First-principles data

La12Ni5Bi in Immm was studied in r²SCAN, where its net moment equals 0.00 μB/formula unit.

Within BEEF-vdW, Co5Pt2 intermetallic in #12 is found to have a net moment of 9.34 μB/formula unit.

Within r²SCAN, the barium zinc silicide BaZnSi in #194 is found to have a net moment of 0.00 μB/formula unit.

CrPt5As in P4/mmm was studied in WC, where its net moment equals 3.19 μB/formula unit.

BeB2O4 in #111 was studied in r²SCAN, where its net moment equals 0.00 μB/formula unit.

Within r²SCAN, Ni9Ga7 in Pm-3m is found to have a net moment of 0.00 μB/formula unit.

the titanium nickel phosphide Ti2NiP2 in #31 was studied in r²SCAN, where its net moment equals 0.00 μB/formula unit.

Within r2SCAN+rVV10, NaCl-type zinc telluride is found to have a net moment of 0.00 μB/formula unit.

Within r²SCAN, the magnesium nickel phosphide Mg5Ni9P7 in #174 is found to have a net moment of 0.00 μB/formula unit.

Within r²SCAN, the lead hafnium oxide PbHfO4 in #18 is found to have a net moment of 0.00 μB/formula unit.

thallium hexachlorostannate in #225 was studied in r²SCAN, where its net moment equals 0.00 μB/formula unit.

Within r²SCAN, the scandium bismuth antimonide Sc5BiSb4 in #12 is found to have a net moment of 0.00 μB/formula unit.

the gallium vanadium sulfide GaV2S4 in #44 was studied in r²SCAN, where its net moment equals 0.00 μB/formula unit.

Within r2SCAN+rVV10, the lithium mercury chloride Li2HgCl4 in #74 is found to have a net moment of 0.00 μB/formula unit.

ditantalum boride in #140 was studied in r²SCAN, where its net moment equals 0.00 μB/formula unit.

Within r2SCAN+U, the barium iron fluoride BaFe2F8 in #5 is found to have a net moment of 0.00 μB/formula unit.